Simulation summary

1. Pt5Re3 (#65): r2SCAN atomic volume 15 Å³ per atom
2. hexagonal GeSb2Te4 (#166): r²SCAN+rVV10 atomic volume 31 Å³ per atom
3. ordered InP0.8Sb0.2 (#119), biaxial ε_∥ = -2%, (001) plane: PBEsol atomic volume 27 Å³ per atom
4. Bi2O7Pd2 (#227): r2SCAN atomic volume 13 Å³ per atom